LiAuF4 in C2/c, Li on Au's site / r²SCAN with HSE06 band edges / unpaired-spin count for q = 0: 2 / unpaired-spin count for q = -1: 1 / unpaired-spin count for q = -2: 0.00
Sr2TiO(PO4)2 in Cc, strontium-on-titanium antisite defect / r²SCAN with HSE06 band edges / unpaired-spin count for q = +3: 1 / unpaired-spin count for q = +2: 0.00 / unpaired-spin count for q = 0: 0.00 / unpaired-spin count for q = -1: 1 / unpaired-spin count for q = -2: 0.00
Cu2CdGeTeSe3 in Cm, antimony on the germanium site / r²SCAN+rVV10 with HSE06 band edges / unpaired-spin count for q = +1: 0.00 / unpaired-spin count for q = 0: 1
Ag6W3O8(TeO3)4 in C2/c, W vacancy, site 8f at 0.16 0.31 0.34 / r²SCAN with HSE06 band edges / unpaired-spin count for q = -2: 2 / unpaired-spin count for q = -6: 0.00
B3 beryllium sulphide, copper on the beryllium site / r²SCAN with HSE06 band edges (remark: further charges may be stable) / unpaired-spin count for q = 0: 1 / unpaired-spin count for q = -1: 0.00
Sr2ZnO3 in Pnma, Zn on Sr's site, site 4c at 0.22 0.25 0.95 / r²SCAN with HSE06 band edges / unpaired-spin count for q = +1: 1 / unpaired-spin count for q = 0: 0.00 / unpaired-spin count for q = -1: 1 / unpaired-spin count for q = -2: 0.00
cubic aluminum nitride in F-43m, missing nitrogen atom / r²SCAN with HSE06 band edges / unpaired-spin count for q = +3: 0.00 / unpaired-spin count for q = +2: 1 / unpaired-spin count for q = +1: 0.00 / unpaired-spin count for q = 0: 1